Calculated properties

| Compound | Space group | Case | Method | Cell volume per atom [Å^3/atom] |
|---|---|---|---|---|
| BaSr2Ag3 | P4/mmm | - | r²SCAN | 31.0 |
| wurtzite magnesium selenide | - | - | DFT-LDA | 25.3 |
| Ba2Al2Bi3 | C2/m | - | r²SCAN+rVV10 | 34.9 |
| SnPtPdRh | No. 47 | - | r²SCAN | 15.8 |
| Tl2MgNp3O12 | C2/m | - | r²SCAN | 17.6 |
| Cu2LaAsP | No. 107 | - | rev-vdW-DF2 | 18.1 |
| PbLi2GeS4 | No. 121 | uniaxial [001] strain of +2.4% | PET-OMAD-S (machine-learned potential) | 20.5 |
| TiZrGe2N5 | No. 11 | - | r²SCAN | 11.6 |
| Sr5Zn2Bi | I4/mcm | - | r²SCAN | 36.3 |
| NaGaSe2 | C2/c | no spin | r²SCAN | 25.1 |
| ordered VI1.5Br1.5 | No. 6 | - | r²SCAN+U+rVV10 | 32.5 |
| CuTaGe2 | No. 129 | - | r²SCAN | 15.1 |